Simulation summary

With r²SCAN+SOC, we obtain for Sr$_{2}$Ag (I4/mcm) a unit cell volume of 458.3 Å³ and a number of atoms in the cell of 12.
Calculations on corundum-type chromic oxide with LC-ωPBE (remark: not the ground state) yield a unit cell volume (hexagonal axes) of 288.5 Å³ and a number of formula units Z of 6.
Calculations on Ti$_{2}$AuC (P4/nmm) with r2SCAN yield a unit cell volume of 110.2 Å³, a number of formula units Z of 2 and a volume per atom of 13.77 Å³.
Calculations on Cs$_{2}$ThSnS$_{4}$ (P2/m) with HSE06 yield a unit cell volume (Z = 1) of 253.0 Å³.